Calculated properties

Fe2CrAl (space group P4/mmm) by r2SCAN -> volume-normalised absorption cross-section of a small spherical particle in water over 400–700 nm 11 μm²/μm³, volume-normalised absorption cross-section of a small spherical particle in water over 700–1350 nm 4.3 μm²/μm³
Nb3V2Rh (space group Cmmm) by r2SCAN -> volume-normalised absorption cross-section of a small spherical particle in water over 400–700 nm 11 μm²/μm³, volume-normalised absorption cross-section of a small spherical particle in water over 700–1350 nm 3.2 μm²/μm³
Ca3MgPd4 (space group P4/mmm) by r2SCAN -> volume-normalised absorption cross-section of a small spherical particle in water over 400–700 nm 37 μm²/μm³, volume-normalised absorption cross-section of a small spherical particle in water over 700–1350 nm 4.4 μm²/μm³
Sc2MgPd4Ga (space group P4/mmm) by r2SCAN -> volume-normalised absorption cross-section of a small spherical particle in water over 400–700 nm 27 μm²/μm³, volume-normalised absorption cross-section of a small spherical particle in water over 700–1350 nm 5.2 μm²/μm³
PdAgAl2 (space group P4/mmm) by r2SCAN -> volume-normalised absorption cross-section of a small spherical particle in water over 400–700 nm 16 μm²/μm³, volume-normalised absorption cross-section of a small spherical particle in water over 700–1350 nm 7.8 μm²/μm³
Rh2SnP (space group P21/c) by r2SCAN -> volume-normalised absorption cross-section of a small spherical particle in water over 400–700 nm 11 μm²/μm³, volume-normalised absorption cross-section of a small spherical particle in water over 700–1350 nm 3.1 μm²/μm³
Dy5Au2Bi (space group I4/mcm) by r2SCAN -> volume-normalised absorption cross-section of a small spherical particle in water over 400–700 nm 22 μm²/μm³, volume-normalised absorption cross-section of a small spherical particle in water over 700–1350 nm 6.4 μm²/μm³
LaRuIrP2 (space group P4/nmm) by r2SCAN -> volume-normalised absorption cross-section of a small spherical particle in water over 400–700 nm 13 μm²/μm³, volume-normalised absorption cross-section of a small spherical particle in water over 700–1350 nm 6.6 μm²/μm³
TbTiSi (space group P4/nmm) by r2SCAN -> volume-normalised absorption cross-section of a small spherical particle in water over 400–700 nm 14 μm²/μm³, volume-normalised absorption cross-section of a small spherical particle in water over 700–1350 nm 5.7 μm²/μm³
ordered Ba0.75Sr0.25Pt2 (space group R3m) by r2SCAN -> volume-normalised absorption cross-section of a small spherical particle in water over 400–700 nm 19 μm²/μm³, volume-normalised absorption cross-section of a small spherical particle in water over 700–1350 nm 4.8 μm²/μm³
ordered HfGa0.75Al0.25 (space group Pmm2) by r2SCAN -> volume-normalised absorption cross-section of a small spherical particle in water over 400–700 nm 16 μm²/μm³, volume-normalised absorption cross-section of a small spherical particle in water over 700–1350 nm 6.8 μm²/μm³
YCuIn (space group Pmma) by r2SCAN -> volume-normalised absorption cross-section of a small spherical particle in water over 400–700 nm 17 μm²/μm³, volume-normalised absorption cross-section of a small spherical particle in water over 700–1350 nm 5.4 μm²/μm³